## SCl$_2$ in Aea2
r2SCAN+rVV10 results
volume of the conventional unit cell (12 atoms): 340.3 Å³

## Pr$_4$O$_4$(PO$_4$)Cl in Pmn2$_1$
r2SCAN results
volume of the conventional unit cell: 451.1 Å³
number of formula units Z: 2
volume per atom: 16.11 Å³

## Ti$_2$PtN in R$\bar{3}$m
r2SCAN results
volume of the conventional unit cell (hexagonal axes): 151.9 Å³
number of atoms in the cell: 12

## α-GaPO$_4$
r2SCAN results
volume of the conventional unit cell (Z = 3): 231.5 Å³
volume per atom: 12.86 Å³

## RhCo$_3$Ni$_4$Al$_8$ in P4/mmm
LDA results
volume of the conventional unit cell (Z = 1): 182.5 Å³

## L12 TiNi3 in Pm-3m
r2SCAN+rVV10 results
volume of the conventional unit cell: 45.14 Å³
number of atoms in the cell: 4

## Hg$_2$Zn$_3$S$_5$ in R3m
Stillinger-Weber (force field) results
volume of the conventional unit cell (hexagonal axes): 654.2 Å³
number of formula units Z: 3

## BaCo$_2$Si in Pmmn
PBEsol results
volume of the conventional unit cell: 155.9 Å³
number of formula units Z: 2
volume per atom: 19.49 Å³

## HgZn$_4$SeTe$_4$ in R3m
Stillinger-Weber (force field) results
volume of the conventional unit cell (hexagonal axes): 843.1 Å³
number of atoms in the cell: 30

## Al$_5$PAsSb$_3$ in R3m
HSE06 results
volume of the conventional unit cell (hexagonal axes): 784.4 Å³
number of formula units Z: 3

## V4NiZn in P4/mmm
PBEsol results
volume of the conventional unit cell: 75.18 Å³
number of formula units Z: 1

## Pb4CdSe2Te3 in R3m
GAM results
volume of the conventional unit cell (hexagonal axes, 30 atoms): 1105 Å³

## bcc Ar in Im-3m
PBEsol+D3(BJ)-ATM results
volume of the conventional unit cell (2 atoms): 83.11 Å³

## Cu$_2$Ga in P$\bar{3}$m1
PET-OMAD-S (machine-learned potential) results
volume of the conventional unit cell (6 atoms): 74.29 Å³

## SrPb$_4$Er$_4$Se$_{11}$ in C2/m
PBEsol results
volume of the conventional unit cell (Z = 2): 1090 Å³
volume per atom: 27.26 Å³

## CdZnSSe in R3m
PET-OMat-S (machine-learned potential) results
volume of the conventional unit cell (hexagonal axes): 595.6 Å³
number of formula units Z: 6

## antifluorite Mg$_2$Ge in Fm$\bar{3}$m
PET-OMAD-S (machine-learned potential) results
volume of the conventional unit cell (12 atoms): 257.1 Å³

## Pt$_2$Al$_3$ in P$\bar{3}$m1
r2SCAN-L results
volume of the conventional unit cell (5 atoms): 80.35 Å³
volume per atom: 16.07 Å³

## Li$_2$TlBiBr$_6$ in R$\bar{3}$
LDA results
volume of the conventional unit cell (hexagonal axes): 913.2 Å³
number of formula units Z: 3

## Mg3SiPN5 in P21/c
r2SCAN+rVV10 results
volume of the conventional unit cell: 428.8 Å³
number of atoms in the cell: 40
volume per atom: 10.72 Å³

## Fe$_3$Pd$_3$Pt$_2$ in Pmmm
r2SCAN results
volume of the conventional unit cell: 113.3 Å³
number of formula units Z: 1

## Li2MgCoF6 in R3
MACE-MPA-0 (machine-learned potential) results
volume of the conventional unit cell (hexagonal axes): 322.7 Å³
number of formula units Z: 3
volume per atom: 10.76 Å³

## VSi in Pnma
HSE06 results
volume of the conventional unit cell: 102.0 Å³
number of formula units Z: 4

## GeSi$_7$ in P$\bar{4}$3m
PW91 results
volume of the conventional unit cell (8 atoms): 166.7 Å³

## Ta2Te2Se in C2/m
rVV10 results
volume of the conventional unit cell: 511.8 Å³
number of atoms in the cell: 20
volume per atom: 25.59 Å³

## Sc6RuZn5 in Cmmm
r2SCAN results
volume of the conventional unit cell (Z = 2): 433.7 Å³

## PdAg$_5$Au$_6$ in C2/m
r2SCAN results
volume of the conventional unit cell: 411.8 Å³
number of formula units Z: 2

## Ta$_2$NbC$_3$ in Cmcm
PBEsol results
volume of the conventional unit cell: 263.5 Å³
number of atoms in the cell: 24

## W$_2$Ti$_2$S$_7$Se in Pm
PBE+D3(BJ) results
volume of the conventional unit cell: 217.9 Å³
number of formula units Z: 1
volume per atom: 18.16 Å³

## ZrNb$_3$FeN$_5$ in Imm2
PET-OMat-S (machine-learned potential) results
volume of the conventional unit cell (20 atoms): 220.7 Å³
volume per atom: 11.03 Å³

## VSnS$_2$Se$_2$ in P$\bar{3}$m1
rev-vdW-DF2 results
volume of the conventional unit cell: 130.0 Å³
number of formula units Z: 1
volume per atom: 21.66 Å³

## CdCl2-type NiCl$_2$ in R$\bar{3}$m
RPBE results
remark: it relaxed far from the starting structure
volume of the conventional unit cell (hexagonal axes, Z = 3): 236.3 Å³